Computed values

- orthorhombic NiGe2P3 [Imm2]: r2SCAN absorption of a small sphere in water (400 to 700 nm) 9.6 μm²/μm³, absorption of a small sphere in water (700 to 1350 nm) 7.6 μm²/μm³
- tetragonal NiCo2Y3 [P4/mmm]: r2SCAN absorption of a small sphere in water (400 to 700 nm) 16 μm²/μm³, absorption of a small sphere in water (700 to 1350 nm) 7.2 μm²/μm³
- tetragonal BiThSb [P4/nmm]: r2SCAN+rVV10 absorption of a small sphere in water (400 to 700 nm) 12 μm²/μm³, absorption of a small sphere in water (700 to 1350 nm) 7.7 μm²/μm³
- orthorhombic Sn3AgBa2 [Fmmm]: r2SCAN absorption of a small sphere in water (400 to 700 nm) 14 μm²/μm³, absorption of a small sphere in water (700 to 1350 nm) 4.7 μm²/μm³